First-principles data

| Crystal | Symmetry | System | Method | Result |
|---|---|---|---|---|
| NbBr<sub>2</sub>Cl<sub>2</sub> | Immm | - | r2SCAN+rVV10 | density 4.03 g/cc; formation energy with respect to competing phases -9 meV per atom; cohesive energy per atom 3.79 eV per atom |
| Zr2RhIr | Pm | - | r2SCAN | incompressibility 173 GPa |
| Ni<sub>2</sub>Zn<sub>3</sub>Ge (nickel zinc germanide) | Fd-3m | - | r2SCAN | L* value 82; CIELAB a* 0.00; color parameter b* 5; C* 5 |
| MgCdTe2 | Amm2 | - | r2SCAN-L | direction-averaged hole mass m<sub>h</sub> (harmonic mean) 0.538 m_0 |
| BaNi(CO<sub>3</sub>)<sub>2</sub> | R-3m | - | r2SCAN+U shifted to the HSE06 gap | refractive index perpendicular to the c axis at 589 nm 1.79; refractive index at 589 nm for light polarized along c 1.59 |
| Ga<sub>2</sub>Al<sub>3</sub>P<sub>5</sub> (gallium aluminum phosphide) | C2 | with the lattice vectors of Ga<sub>2</sub>Al<sub>3</sub>As<sub>5</sub> | DD-RSH-CAM | theoretical direct band gap 2.519 eV |
| SiSn | P4<sub>1</sub>22 | - | r2SCAN | lattice constant a 6.015 Å; length of lattice vector c 5.960 Å; density 4.522 g/cc; average nearest-neighbor distance 2.522 Å; shortest bond length from Sn to its first coordination sphere 2.610 Å; maximum first-shell Sn–neighbour separation r<sub>max</sub> 2.752 Å |
| Cd-La-Cu-Ga compound CdLaCuGa<sub>2</sub> | I-4m2 | - | PBEsol | basal-plane resistivity scaling figure of merit (ρ<sub>0λ</sub>) 15.91 10⁻¹⁶ Ω m²; out-of-plane (c-axis) ρλ product 11.09 10⁻¹⁶ Ω m²; Hill-averaged Poisson ratio 0.277; polycrystalline longitudinal sound velocity 4.331 km s⁻¹; transverse wave speed c<sub>T</sub> in a polycrystalline solid 2.405 km s⁻¹; Debye temperature from elastic wave velocities 294.7 K |